Calculated properties

Formula	Space group	Theory	Remark	Net magnetic moment per formula unit [μB]
Mo1 Nb1 O6 Sr2	No. 127	DFT-r2SCAN	-	0.00
Cs6Ti2S9	Pm	r²SCAN+rVV10	-	0.00
Cd1 Ni2 O4	No. 88	DFT-PBEsol	-	1.96
Co1 F6 Lu1	No. 148	DFT-PBEsol	another spin order may be lower	4.0
Fe6 O1	No. 162	DFT-HSE06	another spin order may be lower	18.16
C3 Mo2 Ni2 Ta3	No. 139	DFT-r2SCAN	-	0.00
Sr2MnGa2O6	Cmce	DFT-r2SCAN	another spin order may be lower	4.98
Bi1 Hf1	No. 63	DFT-r2SCAN	-	0.00
N2 Ni1 Pb2	No. 69	DFT-PBEsol	doubtful: it relaxed to a cell whose proportions differ from the given one's by over 8%	0.00
Ge1 Mg1 Ru1	No. 129	DFT-r2SCAN	-	0.00
HfCo2Cu	P4/mmm	DFT-r2SCAN	-	0.86
Fe1 In1 Sc1	No. 107	DFT-HSE06	another spin order may be lower	1.64
O9 Ta2 Te2	No. 60	DFT-r2SCAN	-	0.00
Hf1 Mg3 Mn1 N6 Ti1	No. 5	WC	another spin order may be lower	3.0
Ag3 Au1 Br6	No. 10	HSEsol	-	0.00
orthorhombic gallium sesquiselenide	-	r²SCANh	-	0.00